HSE06 gives a lithium dopant on a zinc site paired with a sodium dopant on a zinc site in ZnO (remark: shallow levels aren't counted) a highest charge state in which the defect is stable of -1 e and a q_min (most negative stable charge) of -2 e. HSE06 predicts that C on O's site next to Ge on Ga's site in beta-Ga2O3 in C2/m (remark: the host may rearrange around C_O–Ge_Ga(+7); C_O–Ge_Ga(+7) may not be converged; shallow levels aren't counted) has a highest charge state in which the defect is stable of 7 e. HSE06 predicts that fluorine at an interstitial site in zinc-blende SiGe (alloy in an ordered configuration) (remark: F_i(+1) can rearrange into a lower defect; F_i can rearrange into a lower defect; shallow levels aren't counted) has a highest charge state in which the defect is stable of 1 e. HSE06 predicts that Al on Zr's site next to Sc on Hf's site in HfZrO4 in Pc (an ordered alloy) (remark: Al_Zr–Sc_Hf(+2) can rearrange into a lower defect; the host may rearrange around Al_Zr–Sc_Hf(+2); Al_Zr–Sc_Hf can rearrange into a lower defect; shallow levels aren't counted) has a highest charge state in which the defect is stable of 2 e.